| compound | symmetry | theory | remark | result |
|---|---|---|---|---|
| Ge2Si | C2/m | DFT-LDA | - | cell volume V 251.9 Å³; number of atoms in the cell 12; volume per atom 20.99 Å³ |
| Hf-Ir compound Hf2Ir | I4/mcm | GAM | - | unit cell volume 238.0 Å³; number of formula units Z 4 |
| Cs2MgU2Te6 (cesium magnesium uranium telluride) | C2/m | r2SCAN+rVV10 | - | unit cell volume 904.6 Å³; number of formula units Z 2; volume per atom 41.12 Å³ |
| Li-Na-Hg compound Li2NaHg | Fm-3m | GGA-PBEsol | - | conventional cell volume 317.2 Å³; number of formula units Z 4 |
| orthorhombic gallium ferrite | - | r²SCAN | - | volume of the conventional unit cell (40 atoms) 415.6 Å³; volume per atom 10.39 Å³ |
| SrPdGe3 (strontium palladium germanide) | I4mm | r²SCAN | - | volume of the unit cell 206.5 Å³; number of formula units Z 2 |
| CsKI2O6 | Pm | MACE-MPA-0+D3(BJ) (machine-learned potential) | - | conventional cell volume 193.5 Å³; number of atoms in the cell 10 |
| Ba-Nb-Mn-Bi compound BaNbMnBi2 | I-4m2 | SevenNet-0 (machine-learned potential) | - | unit cell volume (Z = 2) 287.3 Å³ |
| BaNi2Fe2N4 (barium nickel iron nitride) | Pm | r²SCAN | - | conventional cell volume (72 atoms) 992.2 Å³ |
| InGeTe3 | P-31m | vdW-DF-cx | - | unit cell volume 310.1 Å³; number of atoms in the cell 10 |
| Ga2SeTe2 | R-3m | r2SCAN+rVV10 | doubtful: it relaxed to a cell whose proportions differ from the given one's by over 8% | unit cell volume (hexagonal axes, Z = 3) 382.7 Å³ |
| Na2Zn4W4SiO16F6 | P-1 | r2SCANh | - | unit cell volume 372.2 Å³; number of formula units Z 1 |
| Ni2GeSi | P21 | MACE-MPA-0 (machine-learned potential) | - | volume of the unit cell 96.80 Å³; number of atoms in the cell 8 |
| ZnS (zinc sulphide) | P63mc | GGA-PBE | - | volume of the conventional unit cell 563.6 Å³; number of atoms in the cell 28; volume per atom 20.13 Å³ |
| Pb2Zn2S3Te | Amm2 | vdW-DF-cx | - | volume of the unit cell 437.2 Å³; number of atoms in the cell 16 |
| Mg-Ga-Pb compound Mg4GaPb5 | P4/mmm | GGA-PBEsol | - | conventional cell volume (10 atoms) 251.1 Å³; volume per atom 25.11 Å³ |